Ca4Ni3C5 (space group C2/m)
functional: r2SCAN with spin–orbit coupling
remark: The undoped crystal's own electrons and holes change the coefficient by 10 μV/K or more up to 10²¹ per cm³ at 300 K, up to 10²¹ at 600 K and up to 10²¹ at 900 K, and the second set's often at heavier doping and lower temperature too. Those values, of which some even have their sign reversed, hang on the overlap, and on giving electrons and holes the same relaxation time. r2SCAN can close a real gap. HSE06 gives these bands no gap
undoped conductivity over relaxation time (300 K): 54 ×10¹⁸ per Ω m s
undoped conductivity over relaxation time (600 K): 55 ×10¹⁸ per Ω m s
undoped conductivity over relaxation time (900 K): 55 ×10¹⁸ per Ω m s

RuCl2F (space group Immm)
functional: r2SCAN+rVV10
layer net moment: 1 μB per formula unit
layer thickness between outermost nuclei: 3.18 Å
layer spacing in the crystal: 5.47 Å
shortest contact between layers: 3.52 Å

CaY2Co (space group P4/mmm)
functional: r2SCAN
volume: 28.2 Å³/atom

CuTiSn2Se5 (space group Cmc21)
functional: HSE06
calculated band gap: 0.00 eV

LaTiAs (space group P4/nmm)
functional: r2SCAN
interband ε2 (3 eV): 9.2
interband ε2 (5 eV): 12

LaAl3(BO3)4 (space group R32)
functional: r2SCAN
strongest Raman line: 1021 cm-1
strongest Raman line percent of area: 25
strongest Raman line efficiency: 11 ×10⁻⁹ per cm per sr
total Raman efficiency: 45 ×10⁻⁹ per cm per sr
mean electronic permittivity: 3.16

Na2ZnOF2 (space group Cmc2_1)
functional: r2SCAN
density: 3.11 g/cm³
energy above competing phases: 203 meV/atom
cohesive energy: 3.68 eV/atom

Ca5Ag2N2 (space group C2/m)
functional: r2SCAN+rVV10
formation energy: -0.56 eV/atom

Mn3Ge5Br16 (space group Cm)
functional: r2SCAN+U+rVV10
band centre from the valence band top (filled shells, Br 4p): -2.44 eV

Sc4Mn2Zn3C3 (space group C2/c)
functional: r2SCAN
largest spin moment within a sphere: 2.60 μB
best other order less best altermagnet: -265 meV per magnetic atom

TaZnGa (space group Amm2)
functional: r2SCAN
mean Bader charge (Ta): 0.60 e
mean Bader charge (Zn): -0.26 e
mean Bader charge (Ga): -0.34 e

TiPtSi (space group Pnma)
functional: r2SCAN
mean linear thermal expansion at 300 K: 8.3 ppm/K
mean linear thermal expansion from 300 to 1000 K: 9.1 ppm/K
fully quasi harmonic thermal expansion at 300 K: 8.7 ppm/K
electrons part of thermal expansion: 0.1 ppm/K
mean Gruneisen parameter at 300 K: 1.98
thermal pressure at 300 K: 5.0 MPa/K